{"compound": "LiAg3HfSe4", "space_group": "P-43m", "method": "DFT (r2SCAN)", "volume of the conventional unit cell [Å³]": 237.4, "number of atoms in the cell": 9}